r²SCAN, harmonic, at constant volume run on Ba3Hf2O7 [I4/mmm] finished: constant-volume heat capacity at 298 K (r2SCAN, harmonic approximation) = 254 J/(mol K)
r²SCAN, harmonic, at constant volume run on Al₂MoO₆ [No. 136] finished: constant-volume heat capacity at 298 K (r2SCAN, harmonic approximation) = 153.9 J/(mol K)
r²SCAN, harmonic, at constant volume run on GeS₂ [No. 227] finished: constant-volume heat capacity at 298 K (r2SCAN, harmonic approximation) = 67.2 J/(mol K) [experimental value: GeS2 (phase not stated): heat capacity 15.702 cal/(mol K) (298 K)]
r²SCAN, harmonic, at constant volume run on Sc₃Ru₃GeSi₂ [No. 189], element: Ge finished: constant-volume heat capacity at 298 K (r2SCAN, harmonic approximation) = 201.6 J/(mol K)
r²SCAN, harmonic, at constant volume run on ScNiGe [No. 62] finished: constant-volume heat capacity at 298 K (r2SCAN, harmonic approximation) = 69.6 J/(mol K)
r²SCAN, harmonic, at constant volume run on Y5In2O2 [Imma] finished: constant-volume heat capacity at 298 K (r2SCAN, harmonic approximation) = 207.9 J/(mol K)
r²SCAN, harmonic, at constant volume run on CrB-type ScSi finished: constant-volume heat capacity at 298 K (r2SCAN, harmonic approximation) = 43.6 J/(mol K)
r²SCAN, harmonic, at constant volume run on chalcopyrite-type CuPN₂ finished: constant-volume heat capacity at 298 K (r2SCAN, harmonic approximation) = 63.6 J/(mol K)
r²SCAN, harmonic, at constant volume run on Tl₂Ru₂O₇ pyrochlore finished: constant-volume heat capacity at 298 K (r2SCAN, harmonic approximation) = 222 J/(mol K)
r²SCAN, harmonic, at constant volume run on double perovskite Sr₂AlTaO₆ [No. 225] finished: constant-volume heat capacity at 298 K (r2SCAN, harmonic approximation) = 192 J/(mol K)
r²SCAN, harmonic, at constant volume run on ordered W₀.₂₅Mo₀.₇₅Re [No. 25] finished: constant-volume heat capacity at 298 K (r2SCAN, harmonic approximation) = 47.6 J/(mol K)
r²SCAN, harmonic, at constant volume run on Mn₃Pd₉Ga₃Al [No. 123] finished: constant-volume heat capacity at 298 K (r2SCAN, harmonic approximation) = 379 J/(mol K)
r²SCAN, harmonic, at constant volume run on LaAuAl3 [I4mm], element: Au finished: constant-volume heat capacity at 298 K (r2SCAN, harmonic approximation) = 114.5 J/(mol K)
r²SCAN+rVV10, harmonic, at constant volume run on ordered Ta₀.₅Nb₀.₅Se₃ [No. 6] finished: constant-volume heat capacity at 298 K (r2SCAN, harmonic approximation) = 94.4 J/(mol K)
r²SCAN, harmonic, at constant volume run on Cr3B4 [Immm] finished: constant-volume heat capacity at 298 K (r2SCAN, harmonic approximation) = 114.1 J/(mol K)
r²SCAN, harmonic, at constant volume run on Na₄Li₇Cu₃SnTe₉ [No. 20] finished: constant-volume heat capacity at 298 K (r2SCAN, harmonic approximation) = 559 J/(mol K)
r²SCAN, harmonic, at constant volume run on Cu₂HgO₄ [No. 88] finished: constant-volume heat capacity at 298 K (r2SCAN, harmonic approximation) = 135.1 J/(mol K)
r²SCAN+rVV10, harmonic, at constant volume run on Sc₃Se₂S₂ [No. 12] finished: constant-volume heat capacity at 298 K (r2SCAN, harmonic approximation) = 160.3 J/(mol K)
r²SCAN, harmonic, at constant volume run on CrMnB₃ [No. 63] finished: constant-volume heat capacity at 298 K (r2SCAN, harmonic approximation) = 83.0 J/(mol K)
r²SCAN+rVV10, harmonic, at constant volume run on CsIOF₄ [No. 62] finished: constant-volume heat capacity at 298 K (r2SCAN, harmonic approximation) = 149.1 J/(mol K)
r²SCAN, harmonic, at constant volume run on La₄As₃S [No. 65], element: S finished: constant-volume heat capacity at 298 K (r2SCAN, harmonic approximation) = 192.0 J/(mol K)
r²SCAN, harmonic, at constant volume run on Ba2TiO4 [P21/c] finished: constant-volume heat capacity at 298 K (r2SCAN, harmonic approximation) = 143.5 J/(mol K) [experimental value: heat capacity 145.59 J/(mol K) (298 K)]
r²SCAN+rVV10, harmonic, at constant volume run on AgIn3As2Se2 [P-4m2] finished: constant-volume heat capacity at 298 K (r2SCAN, harmonic approximation) = 191.2 J/(mol K)
r²SCAN+rVV10, harmonic, at constant volume run on Mg2CdSe3 [Cc], element: Cd finished: constant-volume heat capacity at 298 K (r2SCAN, harmonic approximation) = 139.2 J/(mol K)